Simulation summary

HfNbZn in Amm2 by DFT-r2SCAN => elastic constant (C11) 167 GPa, elastic constant (C12) 117 GPa, elastic constant (C13) 113 GPa, elastic constant (C22) 187 GPa, elastic constant (C23) 74.7 GPa, elastic constant (C33) 212 GPa
Nb5V3S20 in #8 by DFT-HSE06 => calculated layer band gap 0.61 eV
C6H12Li2O12S2 in #2 by r²SCAN+rVV10 => rms displacement at 298 K (C, a) 0.111 Å, rms displacement at 298 K (C, b) 0.104 Å, rms displacement at 298 K (C, c) 0.106 Å, rms displacement at 298 K (O, a) 0.138 Å, rms displacement at 298 K (O, b) 0.133 Å, rms displacement at 298 K (O, c) 0.130 Å
SmCrO3 in Pnma by r²SCAN+U => elastic constant (C44) 97.1 GPa, elastic constant (C55) 119 GPa, elastic constant (C66) 117 GPa